DFT results

compound; symmetry; theory; result
KPuO5As; C2/c, #15; r2SCAN+U; site moments (Pu) 3.47 μB
AmNaO2; I4_1/amd, #141; r2SCAN; "site moments (Am) 5.46 μB; site moments (O) -0.09 μB"
PaPbCl6; P-31c, #163; r2SCAN+rVV10; site moments (Pa) 0.93 μB
VCrMg6O8; P4/mmm, #123; r2SCAN+U; "site moments (Cr) 3.22 μB; site moments (V) -2.19 μB"
NpBa3F10; Cmcm, #63; r2SCAN+U; site moments (Np) 2.58 μB
MoAg2Cl6; P-1, #2; r2SCAN+U+rVV10; site moments (Mo) 1.49 μB
Tl2AgPdF6; I4/m; r2SCAN; "site moments (Ag) -0.12 μB; site moments (Pd) 0.81 μB"
Ca2Sr6Ba; C2/m, #12; r2SCAN; site moments (Ba) 0.04 μB